DFT results

At the linear response in r²SCAN level, ZrNb13N [P4/mmm, tetragonal] (spin-orbit: if heavy) shows a λe-ph of 1.42.